First-principles data

formula  space group  method  result
Ge₃Si₃Sn₂  Pm, No. 6  LDA  cell volume V 187.8 Å³; number of formula units Z 1
AcLa  P4/mmm, No. 123  GGA-PBEsol  cell volume V 75.49 Å³; number of atoms in the cell 2
YZr4N4  C2/m  r²SCAN  cell volume V (18 atoms) 251.8 Å³
BiSbTe3  C2/m  LDA  cell volume V (Z = 4) 618.6 Å³